DFT results

Cd2Zn3SSe4 (R3m), -4.5% biaxial strain in the (11-20) plane / DFT-HSE06 / strain perpendicular to the (11-20) plane: 4.317 %
Ga₂In₃BSb₆ (P3m1, trigonal), (11-20) plane strained biaxially by -1% / DFT-r2SCAN / strain perpendicular to the (11-20) plane: 0.784 %